Computed values

At the r²SCAN level, Cu$_2$GaBO$_4$ [I$\bar{4}$, #82] shows a volume of the conventional unit cell (Z = 2) of 156.0 Å³ and a volume per atom of 9.750 Å³.